At the r2SCAN level, NiAuZn₂ (No. 139) shows a volume of 13.6 Å³ per atom.
According to r2SCAN, a Sb substitutional on Si in Sc₃MnAl₃Si₂ (No. 157) (substitution level 1/6) (remark: not the ground state) has a lattice constant a of 6.670 Å, a lattice constant c of 4.048 Å, a mean distance from the doped site to its 9 nearest neighbours of 2.863 Å and a change in volume per atom of 2.241 %.
At the r2SCAN+rVV10 level, amorphous AlNbOx (Al:Nb = 65:35) (remark: a learned potential made the glass) shows a density of 3.942 g/cm³, a Young's modulus of 123.985 GPa, a mean coordination of the cations of 5.087, a mean bond length of 1.884 Å and a formation energy of -3.058 eV/atom.
At the r2SCAN level, V₄Al₂CN (No. 164) shows a plasma frequency of 3.85 eV, a rms Fermi velocity of 3.47 ×10⁵ m/s, a resistivity times mean free path of 13.4 ×10⁻¹⁶ Ω m², a lowest plasma frequency of 1.66 eV, a highest plasma frequency of 4.57 eV and a resistivity times mean free path along best axis of 9.93 ×10⁻¹⁶ Ω m².
At the r2SCAN level, Mn2FeAl (Pmm2) shows a resistivity times mean free path along worst axis of 122 ×10⁻¹⁶ Ω m².
According to HSE06+SOC, conduction-band electrons in ZrGeTe (No. 129) has a Seebeck coefficient at 300 K (doping 1e+21 per cm³) of 2 μV/K.
According to SOGGA, LiAg₂TaSe₄ (No. 82) has a volume of 24.8 Å³ per atom.
At the r2SCAN+U+rVV10 level, KTlCoCl₄ (No. 11) shows a mean Bader charge (K) of 0.88 e, a mean Bader charge (Tl) of 0.75 e, a mean Bader charge (Co) of 1.19 e and a mean Bader charge (Cl) of -0.71 e.
According to r2SCAN+U+rVV10, YMoO₃ (No. 62) has a formation energy of -2.98 eV per atom.
At the r2SCAN+rVV10 level, Hf₂MoSe₂Te₄ (No. 156) shows a calculated band gap of 0.00 eV.
According to r2SCAN, Ca₂Mg₃Pd₂ (No. 12) (+1% equibiaxial strain in (001)) (remark: without LO-TO splitting) has a highest zone-center phonon of 275 cm⁻¹.
According to PBEsol+D3, CsClF₆ (No. 148) has a calculated band gap of 3.21 eV.
According to r2SCAN+rVV10 shifted to the HSE06 gap, LaAuS₂ (No. 58) has a refractive index at 589 nm (along a) of 2.85, a refractive index at 589 nm (along b) of 3.07 and a refractive index at 589 nm (along c) of 2.74.
At the r2SCAN+rVV10 level, the 119Sn Mössbauer resonance in BaSn₂O₂(OH)₂ (No. 11) shows a mean isomer shift against CaSnO3 or SnO2 of 2.26 mm/s.
According to r2SCAN, Na₅Eu₄Si₄O₁₆F (No. 82) has a mean phonon frequency (Na) of 153 cm-1, a mean phonon frequency (Eu) of 141 cm-1, a mean phonon frequency (Si) of 588 cm-1, a mean phonon frequency (O) of 450 cm-1 and a mean phonon frequency (F) of 245 cm-1.
According to r2SCAN, Fr₆Se₂IBr (No. 187) (-1% equibiaxial strain in (0001)) has a strain normal to the (0001) plane of 0.742 %.
According to r2SCAN, RhPd2Zn3 (P4/mmm) has a states at the Fermi level per eV per atom of its element (Rh 4d) of 0.23, a states at the Fermi level per eV per atom of its element (Pd 4d) of 0.15 and a states at the Fermi level per eV per atom of its element (Zn 3d) of 0.007.
At the r2SCAN+rVV10 level, cubic Si(110) covered by tetragonal Bi₂MgO₆(110) shows a work of separation of 4.35 J/m² and a shortest distance across of 1.60 Å.
At the r2SCAN level, AlSnP₁₄ (No. 62) shows a mean Bader charge (Al) of 2.12 e, a mean Bader charge (Sn) of 0.86 e and a mean Bader charge (P) of -0.21 e.
At the DD-RSH-CAM level, a Cs monovacancy in CsAgHfTe₃ (No. 11) shows a transition level above valence band (0/-1) of 0.03 eV and a transition level below conduction band (0/-1) of 0.93 eV.
At the r2SCAN level, BaCa2MgAu4 (R-3m) shows a quadrupole coupling size (Ca) of 3.08 MHz, a highest NQR line (Ca) of 0.661 MHz, a field gradient Vzz (Mg) of -0.41 ×10²¹ V/m², a field gradient's asymmetry (Mg) of 0.00, a quadrupole coupling size (Mg) of 1.99 MHz and a highest NQR line (Mg) of 0.598 MHz.
According to HSE06, K₂Ti₂S₅ (No. 15) has a calculated least direct gap of 2.39 eV and a calculated band gap with spin-orbit coupling of 2.17 eV.
According to r2SCAN, Sr3Mg3Pt5TiO18 (P312) (temperature: 300) has a lattice thermal conductivity along c at 300 K by the Boltzmann equation in r2SCAN of 1.81 W/(m K).
According to PET-OMat-S (machine-learned potential), ZrRu4Zn2Ge (P4/mmm) has a lowest optical phonon at the zone centre (negative if imaginary) of 88.48 cm⁻¹.
At the r2SCAN level, Na₂Cu(AsO₄)(CO₃) (No. 11) shows an energy above hull of 5 meV/atom, a cohesive energy of 4.51 eV/atom and a density of 3.35 g/cm³.
At the r2SCAN level, TaW₄Ge₂Si₈ (No. 139) shows a mean Bader charge (Ta) of 0.97 e, a mean Bader charge (W) of 0.14 e, a mean Bader charge (Ge) of -0.46 e and a mean Bader charge (Si) of -0.08 e.
According to r2SCAN+rVV10, CsNbSBr4 (C2) has a formation energy of -1.36 eV per atom.
According to r2SCAN, ZrZn (Pm-3m) has an electron phonon coupling lambda of 0.08, a three lowest branches share of lambda of 77 %, a superconducting temperature of 0.00 K, a superconducting temperature anisotropic of 0.00 K, a Sommerfeld coefficient with phonon enhancement of 0.71 mJ/(K² mol of formula units) and a states of both spins at Fermi level of 0.14 per eV per atom.
According to r2SCAN, PrNiGa (No. 62) has an electrons per atom (filled shells, Ga 4p) of 2.2 and a band centre from the Fermi level (filled shells, Ga 4p) of -2.25 eV.
At the HSE06 level, the complex formed by an Al substitutional on Sc and an O monovacancy in cubic scandium(III) oxide (No. 206) shows a transition level above valence band (+2/+1) of 3.79 eV, a transition level below conduction band (+2/+1) of 1.90 eV, a transition level above valence band (+1/0) of 4.40 eV, a transition level below conduction band (+1/0) of 1.30 eV, a transition level above valence band (0/-1) of 5.47 eV and a transition level below conduction band (0/-1) of 0.23 eV.
At the r2SCAN+rVV10 level, AgSnSbSe3 (P21/m) shows a formation energy of -0.25 eV per atom.
At the r2SCAN+D3(BJ) level, XeC₂O₄F₂ (No. 12) shows a volume of 17.2 Å³ per atom.